Computed values

MgBeSn₂As₄ in I4̄ by r²SCAN with spin–orbit coupling (remark: The undoped crystal's own electrons and holes change the coefficient by 10 μV/K or more up to 10¹⁸ per cm³ at 900 K, and the second set's often at heavier doping and lower temperature too. Those values hang on the gap, and on giving electrons and holes the same relaxation time. r2SCAN usually makes a gap too narrow. HSE06 gives these bands a gap of 1.20 eV) → ratio of electrical conductivity to relaxation time at 600 K without doping 0.0013 ×10¹⁸ per Ω m s, ratio of electrical conductivity to relaxation time at 900 K without doping 0.040 ×10¹⁸ per Ω m s
MgAgSb in F4̄3m by HSE06 with spin–orbit coupling → ratio of electrical conductivity to relaxation time at 300 K without doping 120 ×10¹⁸ per Ω m s, ratio of electrical conductivity to relaxation time at 600 K without doping 120 ×10¹⁸ per Ω m s, ratio of electrical conductivity to relaxation time at 900 K without doping 130 ×10¹⁸ per Ω m s
AgBiZrS₄ in Imma by r²SCAN with spin–orbit coupling (remark: The undoped crystal's own electrons and holes change the coefficient by 10 μV/K or more up to 10¹⁸ per cm³ at 900 K, and the second set's often at heavier doping and lower temperature too. Those values hang on the gap, and on giving electrons and holes the same relaxation time. r2SCAN usually makes a gap too narrow. HSE06 gives these bands a gap of 1.32 eV) → undoped electrical conductivity over relaxation time along the a axis at 600 K 0.00099 ×10¹⁸ per Ω m s, undoped electrical conductivity over relaxation time along the a axis at 900 K 0.036 ×10¹⁸ per Ω m s, b-axis electrical conductivity per relaxation time σ/τ of the undoped material at 600 K 0.00096 ×10¹⁸ per Ω m s, b-axis electrical conductivity per relaxation time σ/τ of the undoped material at 900 K 0.033 ×10¹⁸ per Ω m s, σcc/τ at zero doping and T = 600 K 0.00083 ×10¹⁸ per Ω m s, σcc/τ at zero doping and T = 900 K 0.027 ×10¹⁸ per Ω m s
YbAuBi in P6₃mc by r²SCAN with spin–orbit coupling (remark: The undoped crystal's own electrons and holes change the coefficient by 10 μV/K or more up to 10²¹ per cm³ at 300 K, up to 10²¹ at 600 K and up to 10²¹ at 900 K, and the second set's often at heavier doping and lower temperature too. Those values, of which some even have their sign reversed, hang on the overlap, and on giving electrons and holes the same relaxation time. r2SCAN can close a real gap) → ratio of electrical conductivity to relaxation time at 300 K without doping 41 ×10¹⁸ per Ω m s, ratio of electrical conductivity to relaxation time at 600 K without doping 71 ×10¹⁸ per Ω m s, ratio of electrical conductivity to relaxation time at 900 K without doping 110 ×10¹⁸ per Ω m s
BaTaO₂N in P4/mmm by HSE06 with spin–orbit coupling → undoped electrical conductivity over relaxation time along the a axis at 900 K 0.0010 ×10¹⁸ per Ω m s, σcc/τ at zero doping and T = 900 K 0.0019 ×10¹⁸ per Ω m s
Sb2Te3 in C2/m by r²SCAN with spin–orbit coupling (remark: The undoped crystal's own electrons and holes change the coefficient by 10 μV/K or more up to 10¹⁹ per cm³ at 600 K and up to 10²⁰ at 900 K, and the second set's often at heavier doping and lower temperature too. Those values, of which some even have their sign reversed, hang on the gap, and on giving electrons and holes the same relaxation time. r2SCAN usually makes a gap too narrow. HSE06 gives these bands a gap of 0.38 eV) → σ/τ (undoped, best-conducting axis, 300 K) 0.029 ×10¹⁸ per Ω m s, σ/τ (undoped, best-conducting axis, 600 K) 0.86 ×10¹⁸ per Ω m s, σ/τ (undoped, best-conducting axis, 900 K) 3.3 ×10¹⁸ per Ω m s, undoped σ/τ along the second-best conducting axis at 300 K 0.021 ×10¹⁸ per Ω m s, undoped σ/τ along the second-best conducting axis at 600 K 0.62 ×10¹⁸ per Ω m s, undoped σ/τ along the second-best conducting axis at 900 K 2.5 ×10¹⁸ per Ω m s
BaAl2Si2 in Pnma by r²SCAN with spin–orbit coupling (remark: The undoped crystal's own electrons and holes change the coefficient by 10 μV/K or more up to 10²⁰ per cm³ at 300 K, up to 10²⁰ at 600 K and up to 10²¹ at 900 K, and the second set's often at heavier doping and lower temperature too. Those values, of which some even have their sign reversed, hang on the overlap, and on giving electrons and holes the same relaxation time. r2SCAN can close a real gap. HSE06 gives these bands no gap) → undoped electrical conductivity over relaxation time along the a axis at 300 K 15 ×10¹⁸ per Ω m s, undoped electrical conductivity over relaxation time along the a axis at 600 K 17 ×10¹⁸ per Ω m s, undoped electrical conductivity over relaxation time along the a axis at 900 K 19 ×10¹⁸ per Ω m s, b-axis electrical conductivity per relaxation time σ/τ of the undoped material at 300 K 35 ×10¹⁸ per Ω m s, b-axis electrical conductivity per relaxation time σ/τ of the undoped material at 600 K 39 ×10¹⁸ per Ω m s, b-axis electrical conductivity per relaxation time σ/τ of the undoped material at 900 K 46 ×10¹⁸ per Ω m s
Ba₂MgP₂ in Cmc2₁ by r²SCAN with spin–orbit coupling → undoped electrical conductivity over relaxation time along the a axis at 600 K 4.9e-05 ×10¹⁸ per Ω m s, undoped electrical conductivity over relaxation time along the a axis at 900 K 0.0051 ×10¹⁸ per Ω m s, b-axis electrical conductivity per relaxation time σ/τ of the undoped material at 600 K 1.4e-05 ×10¹⁸ per Ω m s, b-axis electrical conductivity per relaxation time σ/τ of the undoped material at 900 K 0.0014 ×10¹⁸ per Ω m s, σcc/τ at zero doping and T = 600 K 1.7e-05 ×10¹⁸ per Ω m s, σcc/τ at zero doping and T = 900 K 0.0020 ×10¹⁸ per Ω m s
BiTeCl in P6₃mc by r²SCAN with spin–orbit coupling (remark: The undoped crystal's own electrons and holes change the coefficient by 10 μV/K or more up to 10¹⁸ per cm³ at 600 K and up to 10¹⁹ at 900 K, and the second set's often at heavier doping and lower temperature too. Those values, of which some even have their sign reversed, hang on the gap, and on giving electrons and holes the same relaxation time. r2SCAN usually makes a gap too narrow. HSE06 gives these bands a gap of 0.78 eV) → ratio of electrical conductivity to relaxation time at 300 K without doping 9.7e-06 ×10¹⁸ per Ω m s, ratio of electrical conductivity to relaxation time at 600 K without doping 0.0087 ×10¹⁸ per Ω m s, ratio of electrical conductivity to relaxation time at 900 K without doping 0.11 ×10¹⁸ per Ω m s
MoCoB in Pnma by r²SCAN with spin–orbit coupling (remark: The undoped crystal's own electrons and holes change the coefficient by 10 μV/K or more up to 10²¹ per cm³ at 300 K, up to 10²¹ at 600 K and up to 10²¹ at 900 K, and the second set's often at heavier doping and lower temperature too. Those values hang on the overlap, and on giving electrons and holes the same relaxation time. r2SCAN can close a real gap. HSE06 gives these bands no gap) → undoped electrical conductivity over relaxation time along the a axis at 300 K 54 ×10¹⁸ per Ω m s, undoped electrical conductivity over relaxation time along the a axis at 600 K 69 ×10¹⁸ per Ω m s, undoped electrical conductivity over relaxation time along the a axis at 900 K 82 ×10¹⁸ per Ω m s, b-axis electrical conductivity per relaxation time σ/τ of the undoped material at 300 K 100 ×10¹⁸ per Ω m s, b-axis electrical conductivity per relaxation time σ/τ of the undoped material at 600 K 110 ×10¹⁸ per Ω m s, b-axis electrical conductivity per relaxation time σ/τ of the undoped material at 900 K 120 ×10¹⁸ per Ω m s
Ca₂Mg₂As₂O in I4/mmm by HSE06 with spin–orbit coupling → ratio of electrical conductivity to relaxation time at 900 K without doping 0.00026 ×10¹⁸ per Ω m s
BaLaCuTeSe2 in Cmcm by r²SCAN with spin–orbit coupling (remark: The undoped crystal's own electrons and holes change the coefficient by 10 μV/K or more up to 10¹⁸ per cm³ at 900 K, and the second set's often at heavier doping and lower temperature too. Those values hang on the gap, and on giving electrons and holes the same relaxation time. r2SCAN usually makes a gap too narrow. HSE06 gives these bands a gap of 1.56 eV) → ratio of electrical conductivity to relaxation time at 600 K without doping 4.3e-05 ×10¹⁸ per Ω m s, ratio of electrical conductivity to relaxation time at 900 K without doping 0.0038 ×10¹⁸ per Ω m s